First-principles data

* 211 MAX phase Ta₂AlC, +2.4% biaxial strain parallel to (10-10), zero out-of-plane strain: PET-OMAD-S (machine-learned potential) minimum optical phonon frequency ω_min at the Γ point (imaginary modes negative) 53.17 cm^-1
* TaS2 (R-3m): LDA minimum optical phonon frequency ω_min at the Γ point (imaginary modes negative) 227.8 cm^-1
* Zr₂ZnN (Cmcm): HSE06 minimum optical phonon frequency ω_min at the Γ point (imaginary modes negative) 105.0 cm^-1
* AgCu₂SiS₄ (I-42m): PET-MAD-S 1.6 (machine-learned potential) minimum optical phonon frequency ω_min at the Γ point (imaginary modes negative) 57.78 cm^-1
* Mg₂Hf₂AsP₃ (Pm): MACE-MPA-0 (machine-learned potential) minimum optical phonon frequency ω_min at the Γ point (imaginary modes negative) 60.55 cm^-1
* Ta₃Cr (P4/mmm): HSE06 minimum optical phonon frequency ω_min at the Γ point (imaginary modes negative) 91.42 cm^-1
* ZnRh₂In (Fm-3m), constrained to the FeRh₂In lattice: r2SCAN minimum optical phonon frequency ω_min at the Γ point (imaginary modes negative) 170.4 cm^-1
* Ag₂CuSbS₄ (I-42m): PET-OMAD-S (machine-learned potential) minimum optical phonon frequency ω_min at the Γ point (imaginary modes negative) 45.63 cm^-1